Simulation summary

Ni3Pd (C2/m); DFT-r2SCAN; cell volume (24 atoms) 283.0 Å³; volume per atom 11.79 Å³
hcp hafnium (P6_3/mmc); PET-OMat-S (machine-learned potential); cell volume (2 atoms) 44.82 Å³
WMoSe2S2 (Pmma); r²SCAN+rVV10; cell volume 232.7 Å³; number of atoms in the cell 12
lithium magnesium nitride (F-43m); DFT-PBEsol; cell volume (12 atoms) 122.4 Å³
TiMnIrSn (F-43m); HSE12; cell volume 235.8 Å³; number of atoms in the cell 16
AgBiSn2Se4 (Cmmm); r²SCAN+rVV10; cell volume 409.1 Å³; number of atoms in the cell 16
BaPtHgGa2 (I-4m2); PET-OMat-S (machine-learned potential); cell volume 239.5 Å³; number of formula units Z 2; volume per atom 23.95 Å³
Nb2Cu (P6_3/mmc); DFT-r2SCAN; cell volume (6 atoms) 95.77 Å³
YIn5O9 (Cm); DFT-r2SCAN; cell volume 377.4 Å³; number of formula units Z 2; volume per atom 12.58 Å³
SrHf3N4 (P63/mmc); DFT-r2SCAN; cell volume (Z = 2) 204.6 Å³
InGa3Sb4 (P-43m); DFT-PBE; cell volume 251.6 Å³; number of atoms in the cell 8
Zr3N2 (R3m); DFT-r2SCAN; cell volume (hexagonal axes, 15 atoms) 218.9 Å³
HfTi2NbSi8 (Amm2); DFT-PBE; cell volume (Z = 2) 361.7 Å³
CaCd2ZnS4 (R3m); DFT-HSE06; cell volume (hexagonal axes, 24 atoms) 608.4 Å³
IrPdNi2Si4 (Pm); BLYP; cell volume 115.0 Å³; number of atoms in the cell 8
Sr2AgAu4Sb3 (P-4m2); r²SCAN+rVV10; cell volume (10 atoms) 243.5 Å³
L12 TaRh3; WC; cell volume (Z = 1) 57.67 Å³
YMnPO (P4/nmm); DFT-r2SCAN; cell volume 129.4 Å³; number of atoms in the cell 8; volume per atom 16.17 Å³
CrSi (P213); PET-OMAD-S (machine-learned potential); cell volume 93.91 Å³; number of atoms in the cell 8; volume per atom 11.74 Å³
LaYZr2O7 (Imma); SevenNet-0+D3(BJ) (machine-learned potential); cell volume (44 atoms) 610.8 Å³; volume per atom 13.88 Å³
Cu2PS4 (I-42m); r²SCAN+D3(BJ)-ATM; cell volume 264.4 Å³; number of atoms in the cell 14
IrPt (R-3m); DFT (LDA); cell volume (hexagonal axes, Z = 3) 85.73 Å³
KSrPdAg (Amm2); DFT-PBEsol; cell volume (Z = 2) 232.7 Å³
SrNdInO4 (Cmc2_1); DFT-r2SCAN; cell volume (28 atoms) 432.9 Å³